crystal & space group & functional & result \\
\hline
BaGe$_2$PdRu & I$\bar{4}$m2, no. 119 & MACE-MPA-0 (machine-learned potential) & unit-cell volume (Z = 2) 222.2 Å³; volume per atom 22.22 Å³ \\
AgCuGa & P-6m2 & r2SCAN meta-GGA & unit-cell volume (Z = 1) 44.47 Å³ \\
GeSiTi & F222, no. 22 & r2SCAN meta-GGA & unit-cell volume (Z = 8) 357.3 Å³ \\
IrPtW$_2$ & I4/mmm, no. 139 & vdW-DF-cx & unit-cell volume 119.4 Å³; number of atoms in the cell 8 \\
CdZn4S5 & P3m1 & Stillinger-Weber (force field) & unit-cell volume 414.5 Å³; number of formula units Z 2 \\
Ag$_2$Ga$_2$OS$_3$ & C2, no. 5 & r2SCAN meta-GGA & unit-cell volume (Z = 2) 306.8 Å³ \\
BaCuS$_4$Sn$_2$ & Cmcm, no. 63 & r2SCAN meta-GGA & unit-cell volume (Z = 4) 753.9 Å³ \\
Ge$_5$Si$_3$ & P3m1, no. 156 & SevenNet-0 (machine-learned potential) & unit-cell volume 178.3 Å³; number of formula units Z 1; volume per atom 22.29 Å³ \\
Ca$_2$PdRuZn & Imm2, no. 44 & r2SCAN meta-GGA & unit-cell volume 207.0 Å³; number of formula units Z 2 \\
Cr2TiO5 & Cmcm & r2SCAN+U & unit-cell volume 353.6 Å³; number of formula units Z 4 \\
BSe & Fm$\bar{3}$m, no. 225 & r2SCAN+rVV10 & unit-cell volume (8 atoms) 103.5 Å³ \\
AlGaN$_2$ & P$\bar{3}$m1, no. 164 & MACE-MPA-0 (machine-learned potential) & unit-cell volume 108.0 Å³; number of formula units Z 3 \\
TiSnO3 & R-3 & HSE06 hybrid DFT & unit-cell volume (hexagonal axes) 520.2 Å³; number of atoms in the cell 30 \\
AgAl$_3$Cu$_2$ & P$\bar{3}$m1, no. 164 & MACE-MPA-0 (machine-learned potential) & unit-cell volume (Z = 1) 87.71 Å³ \\
Cu$_2$S$_3$SeSnZn & P1, no. 1 & DFT (PBEsol) & unit-cell volume (8 atoms) 162.0 Å³ \\
full-Heusler MnRu$_2$Si & - & PET-OMat (a learned potential that was trained on PBE), at its own relaxed structure and not DFT's & unit-cell volume 205.9 Å³; number of atoms in the cell 16 \\
Br$_6$PoTl$_2$ & Fm$\bar{3}$m, no. 225 & r2SCAN+rVV10 & unit-cell volume (36 atoms) 1203 Å³ \\
Ti3N & R-3c & HISS & unit-cell volume (hexagonal axes, 24 atoms) 322.4 Å³; volume per atom 13.43 Å³ \\
Bi$_2$O$_6$Te & Ccce, no. 68 & DFT (PBEsol) & unit-cell volume (Z = 4) 513.6 Å³ \\
BiInNa$_2$Te$_4$ & P2/m, no. 10 & r2SCAN+rVV10 & unit-cell volume (8 atoms) 248.2 Å³; volume per atom 31.03 Å³ \\
AcPt3 & Pm-3m & r2SCAN meta-GGA & unit-cell volume 79.48 Å³; number of formula units Z 1 \\
AlNaSe$_2$ & I4/mcm, no. 140 & DFT-LDA & unit-cell volume 342.9 Å³; number of atoms in the cell 16 \\
Rb7O2BrCl2 & Imm2 & r2SCAN+rVV10 & unit-cell volume 811.7 Å³; number of formula units Z 2; volume per atom 33.82 Å³ \\
GeSb$_2$Se$_2$Te$_2$ & I$\bar{4}$m2, no. 119 & PET-OMAD-S (machine-learned potential) & unit-cell volume 399.4 Å³; number of atoms in the cell 14; volume per atom 28.53 Å³ \\